We ran AM05 on Rb3K3Ag2O2 (P-4m2) and found that its conventional cell volume is 324.4 Å³, its number of formula units Z is 1 and its volume per atom is 32.44 Å³. We ran r²SCAN on GaB2P3 (P3m1) and found that its conventional cell volume (6 atoms) is 86.05 Å³ and its volume per atom is 14.34 Å³. When monoclinic VNi3P3 (Cm, #8) is calculated with r²SCAN+rVV10, the conventional cell volume is 1014 Å³ and the number of atoms in the cell is 84. When triclinic Ga2Al8As5P5 (P1, #1) is calculated with HSE, the conventional cell volume is 433.4 Å³ and the number of formula units Z is 1. When cubic Sc3ZnC (Pm-3m, #221) is calculated with r²SCAN, the conventional cell volume is 90.78 Å³ and the number of atoms in the cell is 5. We ran vdW-DF3-opt2 on tetragonal AuCu5P (P4/mmm, #123) and found that its conventional cell volume (7 atoms) is 92.74 Å³. When monoclinic AlGa5As6 (Cm, #8) is calculated with GGA-PBE, the conventional cell volume (Z = 2) is 573.9 Å³. When trigonal MnZr2Cl6 (P-3m1, #164) is calculated with r²SCAN+U, the conventional cell volume (Z = 1) is 205.8 Å³. When cubic Laves phase SmRh2 is calculated with optB86b-vdW, the conventional cell volume is 429.8 Å³ and the number of formula units Z is 8. We ran r²SCAN+D3(BJ)-ATM on cubic CaSiS3 (Pm-3m, #221) and found that its conventional cell volume (Z = 1) is 95.65 Å³. When monoclinic Be2BPN4 (Pc, #7) is calculated with r²SCAN, the conventional cell volume is 116.0 Å³ and the number of atoms in the cell is 16. When cubic BaSr3O4 (Pm-3m, #221) is calculated with GGA-PBEsol, the conventional cell volume is 143.7 Å³, the number of formula units Z is 1 and the volume per atom is 17.96 Å³. We ran r²SCAN+U on Mg2CoMoO6 (R3) and found that its conventional cell volume (hexagonal axes, 30 atoms) is 316.5 Å³. We ran r²SCAN on tetragonal Cs2WBr4I2 (I4/mmm, #139) and found that its conventional cell volume (18 atoms) is 679.9 Å³ and its volume per atom is 37.77 Å³. We ran r²SCAN on rhombohedral Mg2CdBi2 (R3m, #160) and found that its conventional cell volume (hexagonal axes, Z = 3) is 483.2 Å³. When trigonal Pd3Zn2Al (P-3m1, #164) is calculated with r²SCAN, the conventional cell volume (6 atoms) is 84.06 Å³ and the volume per atom is 14.01 Å³. We ran r²SCAN+D3(BJ) on InAlSbAs (P3m1) and found that its conventional cell volume is 113.8 Å³ and its number of formula units Z is 1. We ran HSE on orthorhombic V11Co (Immm, #71) and found that its conventional cell volume is 304.4 Å³ and its number of atoms in the cell is 24. When tetragonal FeCo3 (P4/mmm, #123) is calculated with SCAN, the conventional cell volume is 43.49 Å³, the number of atoms in the cell is 4 and the volume per atom is 10.87 Å³. When monoclinic Nd3SiN3 (P21/m, #11) is calculated with r²SCAN, the conventional cell volume is 236.7 Å³ and the number of atoms in the cell is 14. When orthorhombic TlNdAg2S3 (Pnma, #62) is calculated with r²SCAN, the conventional cell volume (Z = 4) is 667.2 Å³. We ran PET-MAD-S 1.6+D3(BJ) (machine-learned potential) on InAlS3 (R32) and found that its conventional cell volume (hexagonal axes, 30 atoms) is 582.3 Å³. We ran HSE on hexagonal Ba2PtNiSb2 (P-6m2, #187) and found that its conventional cell volume (6 atoms) is 174.5 Å³. When GaNbO4 (I-4) is calculated with WC, the conventional cell volume (12 atoms) is 287.7 Å³. We ran r²SCAN on Cs3As5O9 (P31m) and found that its conventional cell volume (17 atoms) is 385.6 Å³. When orthorhombic CaAu5Zn2 (Immm, #71) is calculated with r²SCAN, the conventional cell volume (16 atoms) is 309.1 Å³ and the volume per atom is 19.32 Å³. We ran r²SCAN on orthorhombic Mg2TeO5 (Cmcm, #63) and found that its conventional cell volume is 389.6 Å³, its number of atoms in the cell is 32 and its volume per atom is 12.17 Å³. We ran r²SCAN on tetragonal ZrIn2Ga (I4/mmm, #139) and found that its conventional cell volume is 165.0 Å³ and its number of formula units Z is 2. When tetragonal Cs2MnF2Cl4 (I4/mmm, #139) is calculated with GGA-PBEsol, the conventional cell volume (18 atoms) is 482.0 Å³. We ran r²SCAN on cubic Fe3Al (Fm-3m, #225) and found that its conventional cell volume (Z = 4) is 193.6 Å³. When orthorhombic DyPdGe (Pmmn, #59) is calculated with r²SCAN, the conventional cell volume (24 atoms) is 462.5 Å³. We ran rVV10 on trigonal HfZr2S3Se3 (P3m1, #156) and found that its conventional cell volume (Z = 1) is 220.0 Å³ and its volume per atom is 24.44 Å³.